Formula & Symmetry & Functional & Result \\
\hline
SrCo3Si2 & P6/mmm & DFT (r2SCAN) & E$_{hull}$ 119 meV atom⁻¹; crystal binding energy relative to isolated atoms 4.48 eV atom⁻¹; density of states at the Fermi energy 0.45 per eV per atom; Sommerfeld constant without mass enhancement 6.30 mJ/(mol K²); theoretical density 6.21 g/cc \\
RbCr$_3$F$_9$ & P6/mmm & r2SCAN+U & E$_{hull}$ 3 meV atom⁻¹; density of states at the Fermi energy 0.10 per eV per atom; Sommerfeld constant without mass enhancement 3.1 mJ/(mol K²); theoretical density 3.67 g/cc \\
Ba$_2$Pd$_3$Sn$_5$ & Ibam & DFT (r2SCAN) & E$_{hull}$ 3 meV atom⁻¹; crystal binding energy relative to isolated atoms 3.98 eV atom⁻¹; density of states at the Fermi energy 0.38 per eV per atom; Sommerfeld constant without mass enhancement 8.9 mJ/(mol K²); theoretical density 7.72 g/cc; spin-orbit-corrected formation energy per atom -0.708 eV atom⁻¹ \\
Fe$_2$IrPt$_2$ & Immm & DFT (r2SCAN) & E$_{hull}$ 56 meV atom⁻¹; crystal binding energy relative to isolated atoms 5.78 eV atom⁻¹; density of states at the Fermi energy 0.59 per eV per atom; Sommerfeld constant without mass enhancement 6.95 mJ/(mol K²); theoretical density 16.41 g/cc; spin-orbit-corrected formation energy per atom -0.207 eV atom⁻¹ \\
HfMn2Co9 & R-3m & DFT (r2SCAN) & E$_{hull}$ 72 meV atom⁻¹; crystal binding energy relative to isolated atoms 4.71 eV atom⁻¹; density of states at the Fermi energy 0.89 per eV per atom; Sommerfeld constant without mass enhancement 25.1 mJ/(mol K²); theoretical density 9.10 g/cc; spin-orbit-corrected formation energy per atom -0.097 eV atom⁻¹ \\
Ca$_2$Mn$_2$Si$_2$C & C2/m & DFT (r2SCAN) & E$_{hull}$ 70 meV atom⁻¹; crystal binding energy relative to isolated atoms 4.32 eV atom⁻¹; density of states at the Fermi energy 0.19 per eV per atom; Sommerfeld constant without mass enhancement 3.15 mJ/(mol K²); theoretical density 3.57 g/cc \\
YbOs$_2$Si$_2$ & I4/mmm & DFT (r2SCAN) & E$_{hull}$ 0.0 meV atom⁻¹; crystal binding energy relative to isolated atoms 6.20 eV atom⁻¹; density of states at the Fermi energy 1.11 per eV per atom; Sommerfeld constant without mass enhancement 13.05 mJ/(mol K²); theoretical density 12.18 g/cc; spin-orbit-corrected formation energy per atom -0.682 eV atom⁻¹ \\
Ni$_3$Co$_2$Sb(PO$_4$)$_6$ & P1 & r2SCAN+U & E$_{hull}$ 110 meV atom⁻¹; density of states at the Fermi energy 0.12 per eV per atom; Sommerfeld constant without mass enhancement 10.1 mJ/(mol K²); theoretical density 3.79 g/cc; spin-orbit-corrected formation energy per atom -1.900 eV atom⁻¹ \\